First-principles data

1. rooseveltite (AsBiO4): r2SCAN shifted to the HSE06 gap refractive index n_b at 589 nm 2.11, refractive index at 589 nm for light polarized nearly perpendicular to the ab plane 2.12, refractive index at 589 nm for light polarized at 3° to a 2.17; vs experimental value: refractive index = 2.2 (rooseveltite, at 589 nm)
2. CdCl6Li2Sr (C2/c): r2SCAN+rVV10 ΔE(VB1–VB2) 0.00 eV
3. AgMgPt2 (P4/mmm): r2SCAN meta-GGA (remark: metallic, and in good metals electrons carry most of the heat) bulk/shear modulus ratio 2.53, longitudinal wave velocity 4.22 km s⁻¹, S-wave velocity V_S 2.15 km s⁻¹, v_m 2.41 km s⁻¹, Debye temperature 286 K, κ_min 0.75 W m-1 K-1
4. F5MnRb2 (P4/mmm), neutral vacant Mn site, calculated in a cell of 32 atoms: GGA-PBEsol (remark: doubtful: the moment doesn't fit the electron count, so bands are partly filled on this k-mesh) total spin moment per cell 1.528 μ_B, maximum site-projected spin moment 3.024 μ_B
5. F22Hf3Sr5 (P2_12_12): HSE06 hybrid DFT calculated smallest direct gap 8.71 eV, calculated E_g (with SOC) 8.69 eV, calculated lowest direct energy gap with spin–orbit effects 8.69 eV
6. CdDyGa (P-62m): r2SCAN meta-GGA phonon cutoff energy 24 meV
7. Ga3Mg2Zn (Fmmm): r2SCAN meta-GGA plasma frequency 6.93 eV, root-mean-square Fermi velocity 11.0 ×10⁵ m/s, ρλ 12.1 ×10⁻¹⁶ Ω m², lowest Drude plasma frequency 6.48 eV, maximum Drude plasma frequency 7.49 eV, best-axis ρλ 10.9 ×10⁻¹⁶ Ω m²
8. Cs2PuBr2Cl4 (I4/mmm): r2SCAN+U abs(m_spin) on Pu (SOC) 3.70 μ_B
9. Sr2Mn2O5 (Pbam), (100) surface, ending in half a plane of O over O and SrO, from the bulk band edges: r2SCAN+U valence band maximum below the vacuum level 5.7 eV
10. Ga5HfZn2 (C2/m): r2SCAN meta-GGA elastic constant C44 56.1 GPa, elastic constant C55 41.0 GPa, elastic constant C66 27.6 GPa, elastic constant C15 -18.9 GPa, elastic constant C25 -8.3 GPa, elastic constant C35 -26.7 GPa
11. Al4Cu3PdY2 (P-4m2): r2SCAN meta-GGA calculated energy band gap 0.0 eV
12. BeZnPb2As4 (I-42m): HLE17 near-Fermi-level density of states (DOS, window half-width ≈ 0.2 eV) 0.054 states/eV per atom
13. CrO6PtTa (P4_2nm): r2SCAN+U bulk/shear modulus ratio 2.43, longitudinal wave velocity 6.54 km s⁻¹, S-wave velocity V_S 3.37 km s⁻¹, v_m 3.77 km s⁻¹, Debye temperature 507 K, κ_min 1.5 W m-1 K-1
14. Bi3Cs3SSe3Te2 (Cm): PET-OMat-S (machine-learned potential) mean atomic volume 37 Å3/atom
15. AuCa2Ge3 (Fmmm): r2SCAN meta-GGA PDOS(E_F) of calcium 3d orbitals per eV per atom of Ca 0.16, PDOS(E_F) of gold 5d orbitals per eV per atom of Au 0.025, PDOS(E_F) of germanium 4s orbitals per eV per atom of Ge 0.002, PDOS(E_F) of germanium 4p orbitals per eV per atom of Ge 0.12
16. MgIn2S4 (Fd-3m), S on In's site: HSE06 hybrid DFT (+/0) CTL above the VBM 1.07 eV, (+/0) CTL below the CBM 1.68 eV, (0/-) CTL above the VBM 1.72 eV, (0/-) CTL below the CBM 1.03 eV, (-/3-) CTL above the VBM 2.29 eV, (-/3-) CTL below the CBM 0.46 eV
17. orthorhombic Sr2Ge(100) covered by cubic ScSe(100): r2SCAN+rVV10 (remark: this method failed a lab check: work of separation) interface separation energy 0.55 J/m²
18. Ti2SbBi (R-3m): GGA-PBEsol near-Fermi-level density of states (DOS, window half-width ≈ 0.2 eV) 0.854 states/eV per atom, Fermi-surface average of v_F 2.431 10⁵ m/s, isotropic shear modulus μ (Hill approximation) 38.79 GPa, VRH Young's modulus 101.7 GPa, elastic tensor component C11 136.7 GPa, elastic tensor component C12 56.66 GPa
19. Fm-3m Au(100) on I-4 ZnAl2Te4(100): r2SCAN+rVV10 with HSE06 band edges (remark: this method failed a lab check: a barrier's change between two metals on one substrate) E_c − E_F at the interface 1.20 eV, E_F − E_v at the interface 0.99 eV
20. NiO6RhTa (P4_2nm): r2SCAN meta-GGA T_N 271 K, MFA critical temperature T_c 350 K, bandwidth of spin-wave excitations 157 meV, maximum magnon propagation speed 33 km s⁻¹, spin-wave velocity along the slowest direction 24 km s⁻¹
21. Ir3O5 (P21/c): r2SCAN meta-GGA crystal density 12.46 g/cm^3, decomposition energy (negative if stable) 90 meV/atom, cohesive energy 5.25 eV per atom, density of states at the Fermi level 0.55 per eV per atom
22. BaIrO6Sr2 (C2/m): HSE06 hybrid DFT average distance from Ba to its 5 nearest neighbors 2.567 Å, average distance from Sr to its 5 nearest neighbors 2.537 Å
23. CuMnZn2 (Fm-3m): r2SCAN meta-GGA incompressibility 114 GPa
24. amorphous La18.18Si18.18O63.64, La-site Nb, site average: r2SCAN meta-GGA (remark: the same calculation in HSE06 failed its lab check; a learned potential made the glass) (2+/+) CTL above the VBM 2.64 eV, (+/0) CTL above the VBM 3.38 eV, (0/-) CTL above the VBM 4.07 eV
25. Li5AlO4 (P2/m): GGA-PBEsol lowest ω_opt(Γ) (< 0 if imaginary) 235.1 cm-1, ε_∞ (isotropic average) 3.152, directionally averaged lattice thermal conductivity κ_L at 300 K 5.605 W m-1 K-1, average lattice thermal conductivity of the isotopically pure crystal at 300 K 5.650 W m-1 K-1, direction-averaged n(0) 1.776
26. V2Ni3Pd2 (C2/m): r2SCAN meta-GGA (remark: metallic, and in good metals electrons carry most of the heat) bulk/shear modulus ratio 2.54, longitudinal wave velocity 5.86 km s⁻¹, S-wave velocity V_S 2.98 km s⁻¹, v_m 3.34 km s⁻¹, Debye temperature 429 K, κ_min 1.2 W m-1 K-1
27. KO2Y (P6_3/mmc): HSE06+BSE binding energy of the first direct exciton 0.844 eV, lowest bright exciton energy 5.122 eV, refractive index n at 589 nm with electron-hole interaction 1.926
28. Cl6GaRh (C2): r2SCAN+rVV10 electron effective mass m_e* at 5° to [101] 1.8 m₀, electron mass parallel to the b-axis 5.3 m₀, electron effective mass m_e* at 6° to [10−1] 23 m₀
29. N4Ta2Zn (Fd-3m), p-type conduction: r2SCAN+SOC (remark: The undoped crystal's own electrons and holes change the coefficient by 10 μV/K or more up to 10¹⁸ per cm³ at 600 K and up to 10¹⁹ at 900 K, and the second set's often at heavier doping and lower temperature too. Those values, of which some even have their sign reversed, hang on the gap, and on giving electrons and holes the same relaxation time. r2SCAN usually makes a gap too narrow. HSE06 gives these bands a gap of 1.10 eV) highest power factor normalised by the relaxation time at 300 K 15 ×10¹⁰ W/(m K² s), highest power factor normalised by the relaxation time at 600 K 49 ×10¹⁰ W/(m K² s), highest power factor normalised by the relaxation time at 900 K 82 ×10¹⁰ W/(m K² s)
30. Bi2GeNiO6 (R3): r2SCAN+U (remark: without LO-TO splitting) maximum zone-center phonon frequency (no LO-TO splitting) 685 cm-1
31. ordered In0.75Ga0.25Te (Pmmm), ε = -2.4% along [010], all other strain components zero: DFT-LDA near-Fermi-level density of states (DOS, window half-width ≈ 0.2 eV) 0.433 states/eV per atom
32. SrLa2Se4 (I-42d), holes: HSE06+SOC thermopower S with 1e+18 carriers/cm³ at 900 K 701 μV K⁻¹, thermopower S with 1e+19 carriers/cm³ at 900 K 503 μV K⁻¹, thermopower S with 1e+20 carriers/cm³ at 900 K 310 μV K⁻¹, thermopower S with 1e+21 carriers/cm³ at 900 K 141 μV K⁻¹